Calculated properties

compound, symmetry, method, remark, result
TiVW₂N₂, C222₁, DFT (LDA), -, conventional cell volume (Z = 4) 267.6 Å³
cubic disilver oxide, -, r2SCAN+U, -, conventional cell volume (6 atoms) 107.6 Å³; volume per atom 17.94 Å³
manganese monotelluride, P6₃/mmc, MACE-MPA-0 (machine-learned potential), -, conventional cell volume 95.68 Å³; number of atoms in the cell 4; volume per atom 23.92 Å³
beta-tritin tetranitride, P6₃/m, DFT-PBEsol, -, conventional cell volume (Z = 2) 232.2 Å³; volume per atom 16.58 Å³
disilver selenide, P2₁2₁2₁, SOGGA, doubtful: it relaxed to a cell whose proportions differ from the given one's by over 8%, conventional cell volume (12 atoms) 223.7 Å³
Li₂CoO₃, C2/m, r2SCAN+U, -, conventional cell volume 190.8 Å³; number of atoms in the cell 24
Hf₂ZrSnO₈, P1, DFT-PBEsol, -, conventional cell volume 139.0 Å³; number of formula units Z 1
Hf₂TiGeO₈, Cmmm, DFT-PBEsol, -, conventional cell volume (24 atoms) 267.1 Å³